First-principles data

We ran r2SCAN on CaPt2Zn2 (space group I4/mmm) and found that its states at Fermi level with spin-orbit coupling is 0.27 per eV per atom and its cohesive energy with spin-orbit coupling is 3.80 eV/atom.
When a $\mathrm{Mg_{Y}}$ center in orthorhombic Y$_4$N$_2$S$_3$ (space group Pnnm) (at (0.21, 0.44, 0), Wyckoff 4g, synthesis conditions most conducive to this defect) is calculated with r²SCAN with HSE06 band edges (remark: further charges may be stable), the formation energy with Fermi level at valence band top (charge +2) is 0.07 eV, the formation energy with Fermi level at valence band top (charge +1) is 1.04 eV, the formation energy with Fermi level at valence band top (charge 0) is 2.22 eV and the formation energy with Fermi level at valence band top (charge -1) is 2.97 eV.
When rhombohedral Mg$_2$ScCr$_3$Se$_8$ (space group R-3m) (absolute temperature 600 K) is calculated with r2SCAN, the lattice thermal conductivity within one 100 nm grain (a) is 2.6 W/(m K), the lattice thermal conductivity within one 100 nm grain (b) is 2.6 W/(m K) and the lattice thermal conductivity within one 100 nm grain (c) is 2.8 W/(m K).
We ran HSE06 with spin–orbit coupling on n-type carriers in Péligot's salt (KCrO$_3$Cl) (remark: The electrons are so heavy that they may hop rather than move in bands, which the calculation assumes) and found that its Seebeck coefficient at 600 K (doping 1e+18 per cm³) is -820 μV/K, its Seebeck coefficient at 600 K (doping 1e+19 per cm³) is -622 μV/K, its Seebeck coefficient at 600 K (doping 1e+20 per cm³) is -424 μV/K and its Seebeck coefficient at 600 K (doping 1e+21 per cm³) is -228 μV/K.
We ran r2SCAN on the (151) face of orthorhombic TaGa$_2$ (space group Cmcm) and found that its surface energy is 1.73 J/m2.
When BeCdGe2As4 (space group I-4) (temperature: 300, grain: 20, mass of: Be, mass: 72.6) is calculated with Boltzmann equation in r²SCAN, with Be's mass set to 72.6, the share of the lattice thermal conductivity that is tunnelling between modes at 300 K by the Boltzmann equation in r2SCAN, with one element's mass changed is 0.85 %, the share of the heat-carrying phonons' scattering that is by four-phonon collisions at 300 K by the Boltzmann equation in r2SCAN, with one element's mass changed is 7.1 %, the free path beyond which half of the heat is carried at 300 K by the Boltzmann equation in r2SCAN, with one element's mass changed is 169.6 nm, the lattice thermal conductivity along a at 300 K by the Boltzmann equation in r2SCAN, with one element's mass changed is 11.65 W/(m K), the lattice thermal conductivity along b at 300 K by the Boltzmann equation in r2SCAN, with one element's mass changed is 11.65 W/(m K) and the lattice thermal conductivity along c at 300 K by the Boltzmann equation in r2SCAN, with one element's mass changed is 10.80 W/(m K).
We ran LDA on CrB-type HfAl (space group Cmcm) and found that its density of states within about 0.2 eV of the Fermi level is 0.597 states/eV per atom and its mean Fermi velocity is 4.616 10⁵ m/s.
When NaTbP2S6 (space group P-1) (at 300 K) is calculated with r2SCAN, the median free path (heat carriers) is 18 nm, the median speed (heat carriers) is 2.2 km/s and the median lifetime (heat carriers) is 7.2 ps.
When the (010) face of monoclinic SrCuMnTe$_3$ (space group P2$_1$/m) (film thickness 8.3 Å) is calculated with r²SCAN+rVV10, the work function is 4.59 eV.
We ran r²SCAN+rVV10 shifted to the HSE06 gap on monoclinic RhBr$_3$ (space group C2/m) and found that its refractive index at long wavelengths is 2.48, its electronic permittivity is 6.14, its refractive index at 589 nm is 2.73, its birefringence at long wavelengths is 0.178, its birefringence at 589 nm is 0.238 and its onset of direct absorption at 1 per μm is 2.71 eV.
When monoclinic AgRhF$_4$ (space group P2$_1$/c) is calculated with r2SCAN, the strongest infrared line is 527 cm-1, the strongest infrared line's intensity is 414 km/mol, the total infrared intensity is 1254 km/mol and the highest polar longitudinal frequency is 591 cm-1.
We ran r2SCAN on CaLaPd2Al4 (space group Amm2) and found that its permittivity at 633 nm (ε1) is -0.38 and its permittivity at 633 nm (ε2) is 17.
When SrCaNb2O6 (space group P4/mmm) (2 + 2 superlattice) is calculated with r2SCAN, the volume is 13.0 Å³/atom.
We ran HSE06 with spin–orbit coupling on electrons in γ-PdCl2 (space group P21/c) and found that its highest power factor over relaxation time (300 K) is 8.1 ×10¹⁰ W/(m K² s), its highest power factor over relaxation time (600 K) is 22 ×10¹⁰ W/(m K² s) and its highest power factor over relaxation time (900 K) is 38 ×10¹⁰ W/(m K² s).
We ran r²SCAN+rVV10 on the trigonal Ti$_2$O (01-11)/cubic InP (110) interface (remark: this method failed a lab check: work of separation) and found that its work of separation is 1.87 J/m².
We ran HSE06 on rhombohedral Zn$_2$Al$_3$CrO$_8$ (space group R-3m) and found that its largest atomic moment is 2.46 μB, its magnetisation is 0.00 T and its lead of parallel spins over the best other order is -2 meV per magnetic atom.
We ran r2SCAN on tetragonal HfTa$_2$ (space group I4/mmm) and found that its formation energy is 0.10 eV/atom.
We ran r²SCAN+rVV10 on Mn(C3H6O)2(SCN)2 (space group P-1) and found that its energy above hull is 195 meV/atom, its cohesive energy is 4.52 eV/atom and its density is 1.57 g/cm³.
When tetragonal AgSnSeF (space group P4/nmm) is calculated with N12, the lowest optical phonon at the zone centre (negative if imaginary) is -70.70 cm⁻¹.
When the (010) face of triclinic Ni$_3$Mo$_2$O$_8$(SeO$_3$) (space group P-1) (terminated by Ni$_3$O$_8$ over 2 Mo) is calculated with r²SCAN+U, the moment within spheres of topmost atoms (Ni) is 1.69 μB.
When monoclinic HgAlTlSnBr$_4$ (space group Cm) is calculated with SCAN+rVV10, the computed band gap is 0.66 eV.
We ran r2SCAN on Zn2MoO4(TeO3) (space group P21) and found that its lattice constant a is 5.165 Å, its lattice constant b is 8.425 Å, its lattice constant c is 7.268 Å and its cell angle β is 99.49 degrees.
When monoclinic Li$_2$GeSe$_3$ (space group Cc) is calculated with r²SCAN shifted to the HSE06 gap, the refractive index at long wavelengths is 2.33, the electronic permittivity is 5.43, the refractive index at 589 nm is 2.55, the birefringence at long wavelengths is 0.075, the birefringence at 589 nm is 0.194 and the onset of direct absorption at 1 per μm is 2.24 eV.
We ran LDA on the (101) face of tetragonal CaCu$_8$As$_4$ (space group I4/m) (film thickness 10.7 Å) (remark: doubtful: it includes the strain energy of another functional's geometry) and found that its surface energy is 1.43 J/m2.
When orthorhombic Cl (space group Cmce) (external pressure of 6 GPa) is calculated with G0W0+BSE, the binding energy of the lowest direct exciton is 1.661 eV, the energy of the lowest bright exciton is 5.144 eV and the refractive index at 589 nm with excitons is 2.077.
We ran r²SCAN+U on trigonal MnSnSiO$_6$ (space group P312) and found that its formation energy is -2.26 eV/atom.
When tetragonal Zr$_5$NbRh$_4$ (space group P4/mmm) is calculated with r2SCAN, the mean Bader charge (Zr) is 1.39 e, the mean Bader charge (Nb) is -0.65 e and the mean Bader charge (Rh) is -1.58 e.
When triclinic C$_{11}$H$_{10}$N$_2$O$_4$ (space group P-1) is calculated with r²SCAN+rVV10, the bulk over shear modulus is 2.11, the longitudinal sound speed is 3.89 km/s, the transverse sound speed is 2.10 km/s, the mean sound speed is 2.34 km/s, the Debye temperature is 329 K and the minimum lattice thermal conductivity is 1.0 W/(m K).
When orthorhombic Ag$_2$S$_3$ (space group Fdd2) is calculated with r²SCAN and r²SCAN+rVV10 (remark: signs depend on the cell's orientation), the electrons' part of the Pockels coefficient (r13) is -1.95 pm/V, the electrons' part of the Pockels coefficient (r51) is -3.00 pm/V, the electrons' part of the Pockels coefficient (r33) is -2.51 pm/V, the electrons' part of the Pockels coefficient (r23) is 0.47 pm/V and the electrons' part of the Pockels coefficient (r42) is 0.54 pm/V.
When orthorhombic B$_5$N$_3$PAs (space group Imm2) (external pressure of 6 GPa) is calculated with r2SCAN (remark: without LO-TO splitting), the highest zone-center phonon is 1059 cm-1.
We ran TPSS on orthorhombic MnFePtNi (space group Pmmm) (external pressure of 4.5 GPa) and found that its magnetic moment is 0.00 μB/atom.
When trigonal GaAl$_2$NP$_2$ (space group P3m1) is calculated with HSE06, the formation energy is -0.54 eV/atom.